Simulation summary

formula, space group, method, result
orthorhombic Sc4CS3, "Cmmm, No. 65", r²SCAN+rVV10, conventional cell volume 262.1 Å³; number of formula units Z 2
cubic Be32Co5Fe10Sc, "F-43m, No. 216", r²SCAN, volume of the unit cell 1699 Å³; number of formula units Z 4
hexagonal YBaSi4, "P6/mmm, No. 191", PET-OMat-S (machine-learned potential), conventional cell volume 266.7 Å³; number of formula units Z 2; volume per atom 22.22 Å³
LaGeSi, Imma, r²SCAN, volume of the conventional unit cell 274.9 Å³; number of formula units Z 4